Crystal & Symmetry & Method & Result \\
\hline
post-aragonite calcium carbonate & - & rSCAN & unit cell volume 104.3 Å³; number of formula units Z 2; volume per atom 10.43 Å³ \\
hexagonal Mg$_6$NiGa$_2$ & P$\bar{6}$2m, No. 189 & PBE & unit cell volume (Z = 1) 171.9 Å³; volume per atom 19.10 Å³ \\
monoclinic Bi$_3$S$_5$ & C2/m, No. 12 & r²SCAN+rVV10 & unit cell volume (Z = 4) 825.9 Å³ \\
hexagonal MgCuAl & P$\bar{6}$2m, No. 189 & PET-OMat-S (machine-learned potential) & conventional cell volume (Z = 3) 147.7 Å³ \\